As₅Ca₁₂N₂ (space group C2/m, no. 12)
functional: r2SCAN+rVV10
E_hull: 102 meV per atom
E_coh: 3.86 eV/atom
DOS at EF: 0.31 per eV per atom
γ_bare: 13.7 mJ/(mol K²)
ρ_calc: 2.85 g/cc

IrZn₆Zr₂ (space group P3̄m1, no. 164)
functional: DFT (r2SCAN)
E_hull: 93 meV per atom
E_coh: 3.38 eV/atom
DOS at EF: 0.39 per eV per atom
γ_bare: 8.37 mJ/(mol K²)
ρ_calc: 8.96 g/cc
energy of formation including the spin-orbit interaction: -0.348 eV/atom

CaF (space group P4/nmm)
functional: r2SCAN+rVV10
E_hull: 45 meV per atom
E_coh: 4.72 eV/atom
DOS at EF: 0.27 per eV per atom
γ_bare: 1.26 mJ/(mol K²)
ρ_calc: 2.30 g/cc

Al₂Nb (space group Cmcm, no. 63)
functional: DFT (r2SCAN)
E_hull: 77 meV per atom
E_coh: 4.92 eV/atom
DOS at EF: 0.30 per eV per atom
γ_bare: 2.13 mJ/(mol K²)
ρ_calc: 4.98 g/cc

Br₃ClCs₂Cu (space group Immm, no. 71)
functional: r2SCAN+rVV10
E_hull: 29 meV per atom
E_coh: 3.08 eV/atom
DOS at EF: 0.14 per eV per atom
γ_bare: 2.31 mJ/(mol K²)
ρ_calc: 4.37 g/cc

FeB-type YNi (space group Pnma)
functional: DFT (r2SCAN)
E_hull: 0.0 meV per atom
E_coh: 4.76 eV/atom
DOS at EF: 0.70 per eV per atom
γ_bare: 3.30 mJ/(mol K²)
ρ_calc: 6.10 g/cc

CrCuO₆Pt (space group P3̄1c, no. 163)
functional: DFT (r2SCAN)
E_hull: 181 meV per atom
E_coh: 4.34 eV/atom
DOS at EF: 0.38 per eV per atom
γ_bare: 8.10 mJ/(mol K²)
ρ_calc: 7.51 g/cc
energy of formation including the spin-orbit interaction: -1.004 eV/atom

NbPtRu (space group Cmcm, no. 63)
functional: DFT (r2SCAN)
E_hull: 108 meV per atom
E_coh: 6.60 eV/atom
DOS at EF: 0.89 per eV per atom
γ_bare: 6.27 mJ/(mol K²)
ρ_calc: 13.89 g/cc
energy of formation including the spin-orbit interaction: -0.457 eV/atom